{"formula": "Fe2Ba4S4I5", "sg": "I4/m, No. 87", "xc": "r²SCAN+rVV10", "rigidity modulus [GPa]": 17.0, "elastic modulus [GPa]": 43.1, "Poisson's coefficient ν": 0.27, "crystallographic density Dx [g/cm^3]": 4.86, "B [GPa]": 31.1, "universal anisotropy": 0.14}
{"formula": "Zn3AuPtNiZr3", "sg": "P-6, No. 174", "xc": "DFT-r2SCAN", "rigidity modulus [GPa]": 57.6, "elastic modulus [GPa]": 153, "Poisson's coefficient ν": 0.33, "crystallographic density Dx [g/cm^3]": 10, "B [GPa]": 146, "universal anisotropy": 0.54}
{"formula": "C8H7FO3", "sg": "C2, No. 5", "xc": "r²SCAN+rVV10", "rigidity modulus [GPa]": 6.0, "elastic modulus [GPa]": 16.1, "Poisson's coefficient ν": 0.34, "crystallographic density Dx [g/cm^3]": 1.57, "B [GPa]": 15.9, "universal anisotropy": 5.6}
{"formula": "chalcopyrite zinc germanium diarsenide", "xc": "DFT-r2SCAN", "rigidity modulus [GPa]": 44, "elastic modulus [GPa]": 109}